r²SCAN with HSE06 band edges run on GaAlO3 (space group Pna21), Si on Ga's site, site 4a at 0.18 0.15 0, in the growth that favours it most (remark: further charges may be stable) finished: formation energy with Fermi level in mid gap = -0.36 eV
r²SCAN with HSE06 band edges run on RhSb2 (space group P2_1/c), Sn substituting for Sb, Wyckoff position 4e (0.16, 0.14, 0.83), at the chemical potential limit most favorable to the defect finished: formation energy with Fermi level in mid gap = 0.24 eV
r²SCAN with HSE06 band edges run on brannerite-type ZnV2O6, native vanadium interstitial, at the defect's most favorable μ limit (remark: further charges may be stable) finished: formation energy with Fermi level in mid gap = 0.78 eV
r²SCAN+rVV10 with HSE06 band edges run on Ca5Bi3F (space group I4/mcm), Li substituting for Ca, 16l Wyckoff site, x = 0.15, y = 0.65, z = 0.14, chemical potential limit most favouring the defect finished: formation energy with Fermi level in mid gap = 0.33 eV
r²SCAN with HSE06 band edges run on Y4C7 (space group P21/c), N on C's site, site 2a at 0 0 0, in the growth that favours it most (remark: Its formation energy is below zero at every Fermi level, so either the crystal takes up this defect in bulk, or a competing phase that would limit it isn't listed) finished: formation energy with Fermi level in mid gap = -0.55 eV
r²SCAN with HSE06 band edges run on alpha-PbO2-type GeO2, As substituting for Ge, at the defect's most favorable μ limit (remark: further charges may be stable) finished: formation energy with Fermi level in mid gap = -0.23 eV
r²SCAN with HSE06 band edges run on AlN (space group P4_2/mnm), Si substituting for Al, at the defect's most favorable μ limit finished: formation energy with Fermi level in mid gap = -0.34 eV
r²SCAN with HSE06 band edges run on CaCN2 (space group R-3m), Dy substituting for Ca, at the defect's most favorable μ limit (remark: further charges may be stable) finished: formation energy with Fermi level in mid gap = 0.41 eV
r²SCAN+rVV10 with HSE06 band edges run on Ag2CdSiSe4 (space group I-42m), Al on Si's site, in the growth that favours it most (remark: further charges may be stable) finished: formation energy with Fermi level in mid gap = 0.19 eV
r²SCAN+rVV10 with HSE06 band edges run on Cd2SeS (space group P-4m2), native S interstitial, at the defect's most favorable μ limit finished: formation energy with Fermi level in mid gap = 1.44 eV
r²SCAN with HSE06 band edges run on CoPSe (space group Pbca), S substituting for Se, at the defect's most favorable μ limit finished: formation energy with Fermi level in mid gap = 0.16 eV
r²SCAN with HSE06 band edges run on Cu2O3 (space group Fdd2), Ho substituting for Cu, in equilibrium with the host's decomposition products finished: formation energy with Fermi level in mid gap = 1.41 eV